DFT results

Task: estimate the r2SCAN, quasi-harmonic to first order, at constant pressure, with the electrons' part, if any result for FePO4 (space group Cmcm).
Answer: C_P (r²SCAN, T = 300 K) 99.6 J/(mol K)

Q: What does r2SCAN, quasi-harmonic to first order, at constant pressure, with the electrons' part, if any give for LiCu3 (space group Pm-3m, No. 221)?
A: The C_P (r²SCAN, T = 300 K) is 92.8 J/(mol K).

Q: What does r2SCAN, quasi-harmonic to first order, at constant pressure, with the electrons' part, if any give for ErMn2Si2 (space group I4/mmm, No. 139)?
A: The C_P (r²SCAN, T = 300 K) is 112.5 J/(mol K).

Q: What does r2SCAN, quasi-harmonic to first order, at constant pressure, with the electrons' part, if any give for MgBeSi2As4 (space group I-4, No. 82)?
A: The C_P (r²SCAN, T = 300 K) is 172.8 J/(mol K).

Q: What does r2SCAN+rVV10, quasi-harmonic to first order, at constant pressure, with the electrons' part, if any give for hexagonal lithium phosphide (Li3P) (space group P63/mmc, No. 194)?
A: The C_P (r²SCAN, T = 300 K) is 84.8 J/(mol K).

Q: What does r2SCAN, quasi-harmonic to first order, at constant pressure, with the electrons' part, if any give for L12 Ni3Ge?
A: The C_P (r²SCAN, T = 300 K) is 96.0 J/(mol K).

Q: What does r2SCAN, quasi-harmonic to first order, at constant pressure, with the electrons' part, if any give for Nb12InPbSi4C6 (space group P-6)?
A: The C_P (r²SCAN, T = 300 K) is 506 J/(mol K).

Task: estimate the r2SCAN+rVV10, quasi-harmonic to first order, at constant pressure, with the electrons' part, if any result for Ti2InN MAX phase.
Answer: C_P (r²SCAN, T = 300 K) 85.2 J/(mol K)

Task: estimate the r2SCAN, quasi-harmonic to first order, at constant pressure, with the electrons' part, if any result for KNa4Ca4V4O16F (space group I-4, No. 82).
Answer: C_P (r²SCAN, T = 300 K) 600 J/(mol K)

Task: estimate the r2SCAN, quasi-harmonic to first order, at constant pressure, with the electrons' part, if any result for LaAlTeO6 (space group P312).
Answer: C_P (r²SCAN, T = 300 K) 162.9 J/(mol K)

Task: estimate the r2SCAN, quasi-harmonic to first order, at constant pressure, with the electrons' part, if any result for spinel magnesium orthogermanate (Mg2GeO4).
Answer: C_P (r²SCAN, T = 300 K) 124.6 J/(mol K)

Task: estimate the r2SCAN+rVV10, quasi-harmonic to first order, at constant pressure, with the electrons' part, if any result for Y2SbSe (space group Pmmn, No. 59).
Answer: C_P (r²SCAN, T = 300 K) 98.8 J/(mol K)

Q: What does r2SCAN, quasi-harmonic to first order, at constant pressure, with the electrons' part, if any give for Zr13Hg6N8 (space group P-3m1)?
A: The C_P (r²SCAN, T = 300 K) is 608 J/(mol K).

Q: What does r2SCAN, quasi-harmonic to first order, at constant pressure, with the electrons' part, if any give for terbium niobate (TbNbO4) (space group I41/amd, No. 141)?
A: The C_P (r²SCAN, T = 300 K) is 116.4 J/(mol K).

Q: What does r2SCAN, quasi-harmonic to first order, at constant pressure, with the electrons' part, if any give for olivine-type Cd2GeO4 (space group Pnma)?
A: The C_P (r²SCAN, T = 300 K) is 140.0 J/(mol K).

Task: estimate the r2SCAN, quasi-harmonic to first order, at constant pressure, with the electrons' part, if any result for Al2(CN2)3 (space group R-3c).
Answer: C_P (r²SCAN, T = 300 K) 163 J/(mol K)